Ag3VO4 in Cmcm was studied in HSE06, where its volume of the unit cell (Z = 4) equals 513.6 Å³. MgLa2SnO6 in R-3 was studied in HSE06, where its volume of the unit cell (hexagonal axes) equals 384.8 Å³, its number of formula units Z equals 3 and its volume per atom equals 12.83 Å³.